DFT results

Within r2SCAN+rVV10, K3CuCl5 (space group Ibam) is found to have an electron effective mass m* of 35.00 mₑ.

La2PdPt3Si4 (space group P-4m2) was studied in r²SCAN, where its electric field gradient V_zz at La equals 4.15 ×10²¹ V/m², its electric field gradient asymmetry η at the lanthanum nucleus equals 0.39, its La quadrupolar coupling constant C_Q (absolute value) equals 20.7 MHz, its highest nuclear quadrupole resonance frequency of lanthanum equals 4.36 MHz, its electric field gradient V_zz at Pd equals 2.74 ×10²¹ V/m² and its electric field gradient asymmetry η at the palladium nucleus equals 0.00.

Within r²SCAN, Ti3Ta2Mo (space group P-1) is found to have a density of electronic states at ε_F of 1.28 per eV per atom.

Nb3Pt in contact with O-terminated diamond(111) was studied in r²SCAN, where its interface energy equals -4.03 J m⁻².

P-type conduction in ordered SnSe0.5S1.5 (space group Pm) was studied in HSE06+SOC, where its S (300 K, doping 1e+18 cm⁻³) equals 556 μV/K, its S (300 K, doping 1e+19 cm⁻³) equals 359 μV/K, its S (300 K, doping 1e+20 cm⁻³) equals 172 μV/K and its S (300 K, doping 1e+21 cm⁻³) equals 41 μV/K.

Within r²SCAN, MgZrCu2 (space group Fm-3m) is found to have an imaginary part of the dielectric constant due to interband transitions at 0.5 eV of 50, an imaginary part of the dielectric constant due to interband transitions at 0.75 eV of 40, an imaginary part of the dielectric constant due to interband transitions at 1 eV of 31, an imaginary part of the dielectric constant due to interband transitions at 1.25 eV of 26, an imaginary part of the dielectric constant due to interband transitions at 1.5 eV of 18 and an imaginary part of the dielectric constant due to interband transitions at 2 eV of 12.

Within HSE06, Ba2Tb2Mn4O11 (space group Ibam) (remark: 4f moments left out) is found to have a largest magnitude of the magnetisation integrated over one Mn-centred atomic sphere of 3.26 Bohr magnetons.

V(SeO3)2 (space group P21/c) (calculated at 600 K) was studied in r2SCAN+U, where its intragrain lattice thermal conductivity along a for a grain size of 100 nm equals 2.6 W/m-K, its grain-interior phonon thermal conductivity parallel to b at 100 nm grain size equals 1.4 W/m-K and its lattice thermal conductivity along the c axis within a single 100 nm grain equals 1.9 W/m-K.

Within r²SCAN, Zr6CuO (space group P-1) is found to have a single-crystal elastic constant C11 of 208 GPa, a single-crystal elastic constant C12 of 78.6 GPa, a single-crystal elastic constant C13 of 69.7 GPa, a single-crystal elastic constant C22 of 194 GPa, a single-crystal elastic constant C23 of 69.3 GPa and a single-crystal elastic constant C33 of 206 GPa.

La2CrGa6 (space group Fm-3m) was studied in r2SCAN+SOC, where its Cr orbital moment for magnetization along [1 −1 0] equals -0.024 Bohr magnetons.

Within r2SCAN+rVV10 with HSE06 band edges, the H_i defect in antifluorite K2Te (at the chemical potential limit most favorable to the defect) is found to have a defect formation energy E^f for a mid-gap Fermi level of 1.92 eV.

Mn4Fe3Al (space group Fmmm) was studied in r²SCAN, where its calculated density equals 6.85 g/cc, its E_compound − E_competing phases equals 110 meV atom⁻¹, its cohesive energy equals 3.80 eV atom⁻¹ and its density of states at the Fermi level equals 0.60 per eV per atom.

Within PBEsol on HSE06 bands, n-type carriers in ZnO is found to have a phonon cutoff energy of 71 meV.

Nd(IO3)3 (space group P21/c) was studied in r²SCAN (remark: 4f levels left out), where its convex hull distance ΔE_hull equals 0.0 meV atom⁻¹, its calculated density equals 5.50 g/cc and its heat of formation with spin-orbit effects included equals -1.037 eV atom⁻¹. Experimentally, Nd(IO3)3 (phase not stated) has a density of 5.44 g/cm³ (calculated X-ray density) and a formation enthalpy of -332 kcal/mol (298 K).

RbAgHfTe3 (space group P21/m) was studied in HSE06, where its calculated lowest direct bandgap equals 0.87 eV, its calculated fundamental gap including spin–orbit effects equals 0.69 eV, its calculated density equals 6.30 g/cc and its E_compound − E_competing phases equals -6 meV atom⁻¹.

Ga2NP (space group P3m1) was studied in BEEF-vdW, where its mean atomic volume equals 16.3 A^3/atom.

Within SevenNet-l3i5 (machine-learned potential), UWN4 (space group P4/mmm) ((001) biaxial strain, ε = +0.5%) is found to have a mean atomic volume of 11.1 A^3/atom.

Within r²SCAN, ZnGaAlO4 (space group Imma) is found to have a mean atomic volume of 9.9 A^3/atom.

Li2RuH6 (space group Immm) was studied in r²SCAN, where its Ru–H nearest-neighbor distance equals 1.68 Å and its Li–H nearest-neighbor distance equals 1.97 Å.

CaI2 (space group P-3m1) (temperature: 300) was studied in r2SCAN+rVV10, where its lattice thermal conductivity κ_L in the c direction at 300 K from the phonon BTE with the r2SCAN functional equals 0.71 W/m-K.

Within r2SCAN shifted to the HSE06 gap, Ba2Sb2O5 (space group P21/c) is found to have a calculated optical absorption onset relative to E_g of 0.06 eV, a lowest photon energy with direct absorption coefficient α_dir ≥ 10 μm⁻¹ of 3.92 eV, a linear absorption coefficient (direct transitions, 589 nm) of 0.00 per μm and a η_max of an ideal 0.5 μm thick solar cell (direct transitions only) of 6.8 %.

TiAl5 (space group C2/m) (same cell size and shape as NiAl5) was studied in WC, where its density of electronic states g(E) within roughly 0.2 eV on either side of the Fermi level equals 0.701 states/eV per atom.

CsHgZnF6 (space group Imma) was studied in HSE06, where its calculated band gap in one spin channel equals 4.76 eV.

Within r²SCAN, TiTaSi2As2 (space group P4mm) is found to have a density of electronic states at ε_F of 0.29 per eV per atom.